Calculated properties

1. YKP<sub>4</sub>O<sub>12</sub> in C2/c, #15: HSE06 computed smallest direct band-gap energy E<sub>g</sub>,dir 7.48 eV, computed E<sub>g</sub> (with SOC) 7.48 eV